DFT results

InGa3Al3As7 [No. 160], biaxial ε∥ = -2.25%, (0001) plane by r2SCAN+D4 -> effective mass of electrons 0.09 m_0
ordered Al0.2Ga0.8P0.8Sb0.2 [No. 160] by r²SCAN (remark: doubtful: the gap is so narrow that the bands may be inverted) -> effective mass of electrons 0.19 m_0
MnNb2O6 [No. 12] by r2SCAN+U -> effective mass of electrons 2.10 m_0
C3H9Cl2N5 [No. 2] by r2SCAN+rVV10 -> effective mass of electrons 2.90 m_0
C2H8N2 [P21/c], at 1 GPa by HSE06+D3 -> effective mass of electrons 0.62 m_0
KTaVO5 [No. 15] by r2SCAN+U -> effective mass of electrons 3.80 m_0
rutile NiF2 [P42/mnm] by r²SCAN (remark: not the ground state) -> effective mass of electrons 2.23 m_0
Na3La3SnS8 [R-3m] by r2SCAN+rVV10 -> effective mass of electrons 0.40 m_0
Li3CuBr6 [No. 146] by HSE06 -> effective mass of electrons 1.25 m_0
HgPuI3 [No. 2] by r2SCAN+rVV10 -> effective mass of electrons 24.00 m_0
orthorhombic Ga2Se3 [No. 44] by r2SCAN+rVV10 -> effective mass of electrons 0.17 m_0
Ti2NiOsSb2 [No. 122] by r²SCAN -> effective mass of electrons 1.10 m_0
Pb2CdS2Se [No. 44] by r²SCAN (remark: doubtful) -> effective mass of electrons 0.19 m_0
C10H7FN2O2 [No. 4] by r2SCAN+rVV10 -> effective mass of electrons 5.80 m_0
C10H6O6 [No. 15] by r2SCAN+rVV10 -> effective mass of electrons 3.34 m_0
NaGe3AsP2 [No. 26] by r²SCAN -> effective mass of electrons 0.45 m_0
PbCrTcO6 [P312] by r²SCAN -> effective mass of electrons 3.30 m_0
Cs3HoEr2Te6 [No. 12] by r2SCAN+rVV10 -> effective mass of electrons 0.44 m_0
CaMgBiI [No. 166] by LDA -> effective mass of electrons 0.33 m_0
C4H12O3Si [P21/c] by r2SCAN+rVV10 -> effective mass of electrons 1.10 m_0
Ge2PbCl7F [No. 8] by HSE06 -> effective mass of electrons 1.05 m_0
SrP2 [No. 14] by r²SCAN -> effective mass of electrons 0.56 m_0
C10H6N4O4 [Fmmm] by rVV10 (remark: doubtful) -> effective mass of electrons 1.46 m_0
La3Ga5NbO14 [C2] by r²SCAN -> effective mass of electrons 0.84 m_0
ordered Sn0.6Si0.4 [No. 160] by HSE06 (remark: doubtful: the gap is so narrow that the bands may be inverted) -> effective mass of electrons 0.15 m_0
Pb3CdTe4 [No. 166], biaxial ε∥ = -1.2%, (0001) plane by HSE06 -> effective mass of electrons 0.18 m_0
C12H10Br4 [No. 2] by r2SCAN+rVV10 -> effective mass of electrons 4.80 m_0
Mg(SH)Cl [No. 186] by r2SCAN+rVV10 -> effective mass of electrons 0.44 m_0
CdZnHfSe4 [No. 82] by HSE06 -> effective mass of electrons 0.53 m_0
ordered Ga0.25Sc0.75N [No. 44] by r²SCAN -> effective mass of electrons 0.56 m_0
Ba5Pt2O9 [No. 150] by r²SCAN -> effective mass of electrons 6.10 m_0
ordered RbNaCdTe1.5Se0.5 [No. 6] by PBEsol -> effective mass of electrons 0.18 m_0